Calculated properties

## Sn2Sc6CN (P4/mmm, No. 123)
DFT (r2SCAN) results
L*: 69
color coordinate a*: -4
b* coordinate in CIELAB colour space: 1
CIELAB chroma: 4